When MgZnSe2 (P3m1, #156) is calculated with PBE, the ε_s is 9.1.